First-principles data

M'-lutetium orthotantalate; DFT (r2SCAN); % change in a per 1% change in cell volume: 0.12; relative change in lattice constant b (%) for a volume expansion of 1%: 0.77; percentage lattice strain Δc/c at 1% volume dilatation: 0.09
Fe8N [I4/mmm, tetragonal]; DFT (r2SCAN); % change in a per 1% change in cell volume: 0.37; percentage lattice strain Δc/c at 1% volume dilatation: 0.26
CaVO2 [R-3m, rhombohedral]; r2SCAN+U; % change in a per 1% change in cell volume: 0.33; percentage lattice strain Δc/c at 1% volume dilatation: 0.35
stannite-type copper manganese tin sulfide; DFT (r2SCAN); % change in a per 1% change in cell volume: 0.33; percentage lattice strain Δc/c at 1% volume dilatation: 0.35
Mn2CrSe3S [Cm, monoclinic]; DFT (r2SCAN); % change in a per 1% change in cell volume: 0.36; relative change in lattice constant b (%) for a volume expansion of 1%: 0.30; percentage lattice strain Δc/c at 1% volume dilatation: 0.26
Bi8Te3 [R-3m, rhombohedral]; r2SCAN+rVV10; % change in a per 1% change in cell volume: 0.15; percentage lattice strain Δc/c at 1% volume dilatation: 0.71
ScCu2 [I4/mmm, tetragonal]; DFT (r2SCAN); % change in a per 1% change in cell volume: 0.36; percentage lattice strain Δc/c at 1% volume dilatation: 0.27